First-principles data

Within r2SCAN meta-GGA, Ag8InSn2 (C2/m, No. 12) is found to have an energy above the convex hull of 118 meV atom⁻¹, a cohesive energy of 2.80 eV per atom, a DOS(EF) of 0.29 per eV per atom, a γ_band of 7.6 mJ/(mol K²), a ρ of 9.08 g/cm^3 and an energy of formation including the spin-orbit interaction of 0.095 eV per atom.

Mg3PtPd8 (R-3m, No. 166) was studied in PBEsol+DMFT, where its Sommerfeld parameter γ equals 21.13 mJ/(mol K²).